First-principles data

r²SCAN gives orthorhombic MnLaGe₂ [Cmcm] a volume of the conventional unit cell (16 atoms) of 340.2 Å³.

PET-MAD-S 1.6 (machine-learned potential) predicts that HfCoIr2Si4 [Pm] has a cell volume (Z = 1) of 114.6 Å³.